Computed values

According to r2SCAN+U+rVV10 and HSE06, chalcophanite (ZnMn3O7·3H2O) has an electronic permittivity of 4.64, an ionic permittivity of 7.10, a refractive index of 2.15, a birefringence of 0.557, a reflectance below the gap of 0.134 and an electronic polarisability of 21.8 Å³ per formula unit.
According to r2SCAN+U, brownmillerite-type La2Co2O5 has an energy above hull of 24 meV/atom and a density of 6.34 g/cm³.
According to r²SCAN, orthorhombic MgZrN2 (Pnma, no. 62) has a mean longitudinal polar phonon of 79 meV.
According to r²SCAN, the 99Ru Mössbauer parameters of cubic YScRuPt (F-43m, no. 216) has an isomer shift against Ru metal (Ru) of -0.22 mm/s and a quadrupole coupling (Ru) of 0.00 mm/s.